First-principles data

Q: What does r2SCAN+rVV10 give for orthorhombic GeS2 [Fdd2]?
A: The bulk modulus is 23 GPa.
Experiment gives GeS2 (amorphous) a bulk modulus of 13.5 GPa.

Q: What does DFT (PBEsol) give for tetragonal Cs2CaCl2I2 [I4/mmm]?
A: The bulk modulus is 16 GPa.